formula & symmetry & case & method & remark & result \\
\hline
AmMo(PO4)2 & C2/m & - & r2SCAN+U shifted to the HSE06 gap & - & refractive index at long wavelengths 1.83; electronic permittivity 3.33; refractive index at 589 nm 1.97; birefringence at long wavelengths 0.081; birefringence at 589 nm 0.422; onset of direct absorption at 1 per μm 2.12 eV \\
PbFCl-type europium(III) oxychloride & P4/nmm, no. 129 & substitutional nitrogen on the oxygen site, 1-in-8 replacement & PBEsol & - & density of states within about 0.4 eV of the Fermi level 1.712 states/eV per atom; spin polarisation near the Fermi level 99.96 %; net spin moment of the cell 47 μB; largest spin moment on one atom 6.105 μB \\
MgHg$_{2}$Te$_{3}$ & Cc, no. 9 & holes in the valence band & HSE06 + SOC & - & highest power factor over relaxation time (300 K) 5.6 ×10¹⁰ W/(m K² s); highest power factor over relaxation time (600 K) 16 ×10¹⁰ W/(m K² s); highest power factor over relaxation time (900 K) 29 ×10¹⁰ W/(m K² s) \\
Ba$_{4}$ONF$_{2}$ & P2/m, no. 10 & - & r2SCAN & - & volume 21.9 Å³ per atom \\
Ca$_{6}$SeS$_{5}$ & C2/m, no. 12 & - & r2SCAN+D3(BJ)-ATM & - & volume 23.2 Å³ per atom \\
ordered CuIn$_{0.5}$Ga$_{0.5}$Se$_{2}$ & I-4, no. 82 & - & HSE06 + SOC & - & undoped Seebeck coefficient (600 K) -630 μV/K; undoped Seebeck coefficient (900 K) -401 μV/K \\
Cu$_{3}$MgMn$_{4}$O$_{12}$ & Im-3, no. 204 & - & r2SCAN+U & - & elastic constant (C11) 428 GPa; elastic constant (C12) 124 GPa; elastic constant (C44) 107 GPa \\
potassium calcium bromide (KCaBr$_{3}$) & Pnma, no. 62 & - & r2SCAN+rVV10 & - & quadrupole coupling size (Ca) 0.338 MHz; highest NQR line (Ca) 0.072 MHz \\
(112) Ca$_{3}$Au$_{4}$In$_{7}$ surface & C2/m, no. 12 & - & r2SCAN & on (112), N next to Ca and In, H to Au and In & energy of NH3's fragments side by side in r2SCAN -0.04 eV \\
(001) Gd$_{5}$Y$_{11}$O$_{24}$ surface & P1, no. 1 & terminated by Y$_{3}$O$_{4}$ over GdO$_{2}$, from the bulk band edges & HSE06 & - & surface electron affinity 0.23 eV \\
AuAg$_{4}$ & I4/m, no. 87 & - & BEEF-vdW & - & formation energy -0.04 eV per atom \\
Ba$_{2}$SeCl$_{2}$ & P-3m1, no. 164 & - & r2SCAN+rVV10 & - & electrons per atom (filled shells, Ba 5p) 6.0; band centre from the valence band top (filled shells, Ba 5p) -11.63 eV; electrons per atom (filled shells, Se 4p) 5.5; band centre from the valence band top (filled shells, Se 4p) -0.20 eV; electrons per atom (filled shells, Cl 3p) 5.8; band centre from the valence band top (filled shells, Cl 3p) -2.58 eV \\
Rh3B2 & Fdd2 & - & r2SCAN & - & mean Bader basin volume (Rh) 14.8 Å³; mean Bader basin volume (B) 6.7 Å³ \\
BaAu$_{4}$Al$_{8}$Si & I4/mmm, no. 139 & - & r2SCAN & - & reflectance (450 nm) 43 %; reflectance (550 nm) 38 %; reflectance (633 nm) 40 %; reflectance (650 nm) 41 % \\
β-gallia & C2/m, no. 12 & lithium–lithium complex (Li$_{Ga}$–Li$_{i}$) & HSE06 & shallow levels aren't counted & lowest stable charge -1 e \\
La$_{6}$SnAs$_{2}$Te$_{3}$ & C2/m, no. 12 & - & r2SCAN+rVV10 & - & elastic constant (C46) -9.8 GPa \\
Sc$_{2}$Se$_{2}$S & C2/m, no. 12 & - & r2SCAN & - & volume 23.2 Å³ per atom \\
Ga$_{4}$B$_{3}$P$_{7}$ & R3, no. 146 & - & HSE06 & - & volume 16.1 Å³ per atom \\
Mg2InBi & P21/m & - & r2SCAN+rVV10 & - & colour CIELAB (L*) 84; colour CIELAB (a*) 0.00; colour CIELAB (b*) -3; colour CIELAB (C*) 3 \\
Mo$_{2}$N(001) (I4$_{1}$/amd)/TaN(100) (Fm-3m) & - & - & r2SCAN+rVV10 & - & work of separation 4.31 J/m²; shortest distance across 2.09 Å; contact potential 0.551 eV \\
Mo3HfCN3 & P4mm & on the lattice of Ti3HfCN3 & HSE06 & - & density of states within about 0.2 eV of the Fermi level 0.456 states/eV per atom \\
Sr$_{2}$ZnBiN & P2$_{1}$/m, no. 11 & - & r2SCAN+rVV10 & - & formation energy -0.85 eV per atom \\
a-ITZO (In:Sn:Zn = 79:15:6) & - & - & r2SCAN with HSE06's shift & a learned potential made the glass & refractive index at 633 nm 2.170 \\
wurtz-stannite Li$_{2}$CdSnS$_{4}$ & - & - & HSE06+D3 & - & formation energy -1.01 eV per atom \\
TeSe$_{2}$ & R-3m, no. 166 & conduction electrons & HSE06 + SOC & - & Seebeck coefficient at 900 K (doping 1e+18 per cm³) -44 μV/K; Seebeck coefficient at 900 K (doping 1e+19 per cm³) -109 μV/K; Seebeck coefficient at 900 K (doping 1e+20 per cm³) -128 μV/K \\
(001) ScNbGe surface & I4/mmm, no. 139 & 22.2 Å slab & PBEsol & - & work function 2.98 eV \\
Ti2NbAu & P4/mmm & on the lattice of Zr2NbAu & r2SCAN+SOC & - & density of states within about 0.2 eV of the Fermi level 1.216 states/eV per atom; mean Fermi velocity 2.909 10⁵ m/s \\
CsTl$_{2}$CdCl$_{5}$ & I4/mcm, no. 140 & - & r2SCAN+rVV10 & - & rms displacement at 298 K (Cl, c) 0.172 Å; rms displacement at 298 K (Cl, perpendicular to c) 0.179 Å \\
ScRhF$_{6}$ & R-3, no. 148 & substitutional zinc on the scandium site, in the growth regime where the defect forms most readily & r2SCAN with HSE06 band edges & further charges may be stable & formation energy with Fermi level in mid gap -0.47 eV \\
Cm$_{2}$Ti$_{2}$O$_{5}$S$_{2}$ & I4/mmm, no. 139 & - & HSE06 & - & calculated least direct gap 1.89 eV; calculated band gap with spin-orbit coupling 1.77 eV \\
sodium lutetium sulfide (NaLuS$_{2}$) & R-3m, no. 166 & - & r2SCAN with HSE06 band edges & - & p type limit above valence band 0.37 eV; n type limit below conduction band -0.55 eV \\
CaNiPdSi2 & I-4m2 & - & r2SCAN & - & mean Bader basin volume (Ca) 12.8 Å³; mean Bader basin volume (Ni) 14.8 Å³; mean Bader basin volume (Pd) 20.1 Å³; mean Bader basin volume (Si) 16.9 Å³ \\